formula, space group, method, d(log moment)/d(log volume)
MoNb₁₄Ti, "Cmmm, #65", r2SCAN meta-GGA, 8.56